DFT results

ReOCl4 (P21/c) was studied in r²SCAN+rVV10, where its volume of the unit cell (Z = 8) equals 1137 Å³.
γ′-NbCo3 was studied in r²SCAN, where its volume of the unit cell (4 atoms) equals 47.52 Å³.
Within PBEsol, IrCo (R-3m) (remark: not the ground state) is found to have a volume of the unit cell (hexagonal axes) of 74.49 Å³, a number of formula units Z of 3 and a volume per atom of 12.42 Å³.
Within r²SCAN+rVV10, WMoO5 (P-1) is found to have a volume of the unit cell of 819.7 Å³, a number of formula units Z of 10 and a volume per atom of 11.71 Å³.
Ga3AsS3 (P63mc) was studied in r²SCAN+rVV10, where its volume of the unit cell equals 304.5 Å³ and its number of formula units Z equals 2.
Within GFN1-xTB (tight binding), HfTiSi8C10 (Cm) is found to have a volume of the unit cell of 469.6 Å³ and a number of formula units Z of 2.
Within PBEsol, Mg3Ag2P2S (P4/mmm) is found to have a volume of the unit cell of 141.1 Å³, a number of atoms in the cell of 8 and a volume per atom of 17.64 Å³.
Within r²SCAN0+SOC, Ag2ZnGeS2Te2 (Fmm2) is found to have a volume of the unit cell (Z = 4) of 821.4 Å³ and a volume per atom of 25.67 Å³.